Computed values

[r2SCAN] calcium zinc copper oxide Ca4ZnCuO6 (C2/m, no. 12): minimum optical phonon frequency ω_min at the Γ point (imaginary modes negative) = 65.10 cm⁻¹
[r2SCAN+D3(BJ)] Mo3 S2 Se1 Te3 (Cm, no. 8), under an applied pressure of 4 GPa: minimum optical phonon frequency ω_min at the Γ point (imaginary modes negative) = 84.57 cm⁻¹
[PBEsol] C9 Ge1 Sn2 (P3m1, no. 156): minimum optical phonon frequency ω_min at the Γ point (imaginary modes negative) = -80.65 cm⁻¹
[PET-MAD-S 1.6 (machine-learned potential)] intermetallic NbPt2 (Immm, no. 71): minimum optical phonon frequency ω_min at the Γ point (imaginary modes negative) = 100.0 cm⁻¹
[MACE-MPA-0 (machine-learned potential)] ordered BeS0.5Te0.5 (I-42d, no. 122): minimum optical phonon frequency ω_min at the Γ point (imaginary modes negative) = 116.3 cm⁻¹
[PBEsol] zirconium tantalum niobium silicide ZrTa2NbSi2 (Cm, no. 8): minimum optical phonon frequency ω_min at the Γ point (imaginary modes negative) = 108.9 cm⁻¹, total EPC strength λ = 0.436, 300 K electron mean free path = 4.512 nm
[PBEsol] lithium calcium cobalt hydride LiCaCoH6 (F-43m, no. 216), (110) biaxial strain, ε = -1%: minimum optical phonon frequency ω_min at the Γ point (imaginary modes negative) = 194.2 cm⁻¹, relative permittivity εr (electronic contribution, averaged over directions) = 4.623, directionally averaged long-wavelength refractive index = 2.150
[rVV10] tin zinc selenide SnZnSe2 (P6_3mc, no. 186): minimum optical phonon frequency ω_min at the Γ point (imaginary modes negative) = 14.56 cm⁻¹
[PBEsol] hafnium indium platinum nitride Hf4InPtN2 (P-6m2, no. 187): minimum optical phonon frequency ω_min at the Γ point (imaginary modes negative) = 49.57 cm⁻¹
[SevenNet-0 (machine-learned potential)] Sb1 Sc1 Se1 (I4/mmm, no. 139): minimum optical phonon frequency ω_min at the Γ point (imaginary modes negative) = -45.03 cm⁻¹
[HSE06] rubidium vanadium selenide RbVSe2 (I-4m2, no. 119): minimum optical phonon frequency ω_min at the Γ point (imaginary modes negative) = 65.38 cm⁻¹
[rVV10] tin selenide SnSe2 (R-3m, no. 166): minimum optical phonon frequency ω_min at the Γ point (imaginary modes negative) = 93.96 cm⁻¹
[r2SCAN] Ba4SnSiS8 (Pm): minimum optical phonon frequency ω_min at the Γ point (imaginary modes negative) = 36.97 cm⁻¹, relative permittivity εr (electronic contribution, averaged over directions) = 4.494, directionally averaged long-wavelength refractive index = 2.120
[PBEsol] ordered Mg0.4Zn0.6O (R-3m, no. 166): minimum optical phonon frequency ω_min at the Γ point (imaginary modes negative) = 85.12 cm⁻¹, isotropic average of the lattice thermal conductivity tensor at room temperature = 7.270 W/mK, phonon thermal conductivity κph in the plane normal to c at room temperature = 8.175 W/mK, lattice thermal conductivity in the c direction at room temperature = 5.459 W/mK, directionally averaged lattice thermal conductivity at room temperature without isotope scattering = 7.410 W/mK
[HISS] intermetallic TaMoW2 (Fm-3m, no. 225): minimum optical phonon frequency ω_min at the Γ point (imaginary modes negative) = 179.7 cm⁻¹
[PBEsol] C2 P1 Ta4 Zn1 (P-6m2, no. 187): minimum optical phonon frequency ω_min at the Γ point (imaginary modes negative) = 76.79 cm⁻¹, e-ph resistivity at room temperature (I ∥ ab) = 29.12 μΩ·cm, 300 K lattice-scattering resistivity along c = 31.67 μΩ·cm, total EPC strength λ = 0.387, 300 K electron mean free path = 6.915 nm
[r2SCAN] Al1 As1 Ca2 O6 (Fm-3m, no. 225), keeping the Sr2AlAsO6 lattice: minimum optical phonon frequency ω_min at the Γ point (imaginary modes negative) = -171.4 cm⁻¹, relative permittivity εr (electronic contribution, averaged over directions) = 3.725, directionally averaged long-wavelength refractive index = 1.930, extraordinary minus ordinary refractive index = 0.000
[PBEsol] thortveitite-type In2Si2O7, +2% strain along [001], no Poisson relaxation: minimum optical phonon frequency ω_min at the Γ point (imaginary modes negative) = 105.9 cm⁻¹
[r2SCAN] Ge4RuP4 (P1), -3% biaxial strain in the (001) plane: minimum optical phonon frequency ω_min at the Γ point (imaginary modes negative) = 141.9 cm⁻¹
[HSE06] D03 Fe3Ge, ε_[111] = -2.4%, uniaxial: minimum optical phonon frequency ω_min at the Γ point (imaginary modes negative) = 166.3 cm⁻¹
[r2SCAN+D3(BJ)] Br1 Cl1 Lu1 Sc1 Te2 (Pmm2, no. 25), (001) biaxial strain, ε = -1.5%: minimum optical phonon frequency ω_min at the Γ point (imaginary modes negative) = 49.12 cm⁻¹
[PET-OMat-S (machine-learned potential)] Nb2Pd2GeSi (Pmc21): minimum optical phonon frequency ω_min at the Γ point (imaginary modes negative) = 99.88 cm⁻¹
[PBEsol] tetragonal KN3: minimum optical phonon frequency ω_min at the Γ point (imaginary modes negative) = 93.18 cm⁻¹, relative permittivity εr (electronic contribution, averaged over directions) = 2.602, directionally averaged long-wavelength refractive index = 1.613, extraordinary minus ordinary refractive index = -0.238; vs measured: electronic permittivity = 2.3, size of the birefringence = 0.14 (at 589 nm, approximate value)
[PET-OMAD-S (machine-learned potential)] LiTaOsSn (F-43m): minimum optical phonon frequency ω_min at the Γ point (imaginary modes negative) = 141.1 cm⁻¹